Simulation summary

We ran r2SCAN+rVV10 on Ge4Te3I2 (space group P-3m1) and found that its mean electron effective mass is 0.51 electron masses.
When HfNiSi (space group F-43m) is calculated with DFT (PBE), the mean electron effective mass is 0.65 electron masses.
We ran RPBE on YLuO3 (space group P-3m1) and found that its mean electron effective mass is 0.84 electron masses.
When rock-salt magnesium monosulfide (space group Fm3̄m) (+2% biaxial strain in the (001) plane) is calculated with DFT (PBE), the mean electron effective mass is 0.35 electron masses.